Computed values

We ran r²SCAN on AlPdLi2 (space group F-43m) and found that its unit cell volume (16 atoms) is 223.6 Å³.

When Hg2Zn2TeSe3 (space group C2) is calculated with r2SCAN+rVV10, the cell volume is 429.3 Å³ and the number of formula units Z is 2.

We ran SCAN on AlSb (space group R-3m) and found that its cell volume V (hexagonal axes) is 133.4 Å³, its number of atoms in the cell is 6 and its volume per atom is 22.23 Å³.

When V3AgKO7 (space group Fmmm) is calculated with PBE+U, the conventional cell volume (96 atoms) is 1196 Å³ and the volume per atom is 12.46 Å³.